formula; space group; system; method; result
Sc3PS2; Immm; -; DFT (r2SCAN); "plasma energy (minimum over polarisation directions) 4.37 eV; ratio of the second-largest to the largest principal plasma energy 0.91; solar absorptance αs (flat surface) 46 %; daylight transmittance at a film thickness of 10 nm 76 %; −ε1/ε2 at 633 nm 0.00; optical reflectance for 633 nm light 20 %"
LiMgAu2Sn2; P-4m2; wavelength: 633, thickness: 10; DFT (PBEsol); "plasma energy (minimum over polarisation directions) 6.21 eV; ratio of the second-largest to the largest principal plasma energy 1; spectral width of the transparent region above the lowest plasmon frequency 0.00 eV; optical reflectance for 633 nm light 80 %; −ε1/ε2 at 633 nm 2.32; perceptual lightness L* 81"
TiOF; P4/mmm; -; DFT (r2SCAN); "plasma energy (minimum over polarisation directions) 1.67 eV; ratio of the second-largest to the largest principal plasma energy 1; solar absorptance αs (flat surface) 31 %; −ε1/ε2 at 555 nm 1.91; optical reflectance for 555 nm light 48 %"
Ca3LaO4; I4132; -; DFT (r2SCAN); "plasma energy (minimum over polarisation directions) 2.43 eV; ratio of the second-largest to the largest principal plasma energy 1; solar absorptance αs (flat surface) 62 %; daylight transmittance at a film thickness of 10 nm 94 %; −ε1/ε2 at 633 nm 0.07; optical reflectance for 633 nm light 19 %"
BaLaCu2O6; Fm-3m; -; DFT (r2SCAN); "plasma energy (minimum over polarisation directions) 4.47 eV; ratio of the second-largest to the largest principal plasma energy 1; solar absorptance αs (flat surface) 38 %; daylight transmittance at a film thickness of 10 nm 49 %; −ε1/ε2 at 633 nm 0.57; optical reflectance for 633 nm light 56 %"
trigonal LuSc₂Se₆; P3̄m1; -; r2SCAN+rVV10; "plasma energy (minimum over polarisation directions) 0.32 eV; ratio of the second-largest to the largest principal plasma energy 1; solar absorptance αs (flat surface) 70 %; daylight transmittance at a film thickness of 200 nm 0.00 %; −ε1/ε2 at 555 nm 0.00; optical reflectance for 555 nm light 29 %"
monoclinic Ni₂Rh₂Ir; C2/m; wavelength: 633, thickness: 10; DFT (r2SCAN); "plasma energy (minimum over polarisation directions) 4.52 eV; ratio of the second-largest to the largest principal plasma energy 0.91; optical reflectance for 633 nm light 79 %; −ε1/ε2 at 633 nm 0.83; perceptual lightness L* 91; color coordinate a* 0.00"
tetragonal YCuAsO; P4/nmm; -; DFT (r2SCAN); "plasma energy (minimum over polarisation directions) 1.48 eV; ratio of the second-largest to the largest principal plasma energy 1; solar absorptance αs (flat surface) 57 %; −ε1/ε2 at 555 nm 0.00; optical reflectance for 555 nm light 21 %"